Mg₃Te₂Se (Immm, No. 71) / HSE12 / V/N: 24.1 A^3/atom
InGaSnO₅ (P2/m, No. 10), electrons / r²SCAN + SOC / peak relaxation-time-normalized power factor at 300 K: 2.1 ×10¹⁰ W/(m K² s) / peak relaxation-time-normalized power factor at 600 K: 5.7 ×10¹⁰ W/(m K² s) / peak relaxation-time-normalized power factor at 900 K: 10 ×10¹⁰ W/(m K² s)
cubic YHO (F-43m) / DFT (r2SCAN) / splitting of the top two valence bands: 2.21 eV
Zn4OS3 (P-43m), (100) surface, ending in half a plane of Zn over OS and, on the other side, ending in half a plane of Zn over 2 S / DFT (r2SCAN) / average surface energy: 0.77 J m⁻² / mean direction-averaged surface stress (tensile positive): -0.6 N/m
Mn₃SnAs (P-4m2, No. 115) / DFT (r2SCAN) (remark: doubtful: the cell is unstable against strain in DFT) / compression modulus: 57 GPa
Ti₂TeS₂ (P2₁/m, No. 11) / DFT (r2SCAN) / DOS at EF: 0.39 per eV per atom
AgCu₂PSe₄ (I-42m, No. 121) / DFT (r2SCAN) / V/N: 21.8 A^3/atom
Ge₃Se₄ (P2₁2₁2₁, No. 19) / r²SCAN+rVV10 / ΔEf: -0.19 eV/atom
MnRu₆Ga₅ (Cmmm, No. 65) / DFT (r2SCAN) / (ρλ)_max (worst transport axis): 15.7 ×10⁻¹⁶ Ω m²
MgGeAs₂O₈ (C2/m, No. 12) / MACE-MPA-0+D3(BJ) (machine-learned potential) / V/N: 11.5 A^3/atom
melt-quenched amorphous La₂O₃, Ir dopant on a La site (Ir(La)), site-averaged / hybrid DFT (HSE06) (remark: this method missed its lab check; a learned potential made the glass; only 2 of 4 sites gave a value) / vertical transition level (0 → -1) relative to the valence band maximum: 3.65 eV / vertical transition level (0 → -1), depth below the conduction band minimum: 1.22 eV
SrPdAuAl₂ (P4/nmm, No. 129) / DFT (r2SCAN) / 4d orbital population per Pd atom (occupied states): 9.4 / mean energy of the filled palladium 4d states measured from the Fermi level: -3.59 eV / 5d orbital population per Au atom (occupied states): 9.6 / mean energy of the filled gold 5d states measured from the Fermi level: -5.39 eV / 3p orbital population per Al atom (occupied states): 2.4 / mean energy of the filled aluminum 3p states measured from the Fermi level: -2.87 eV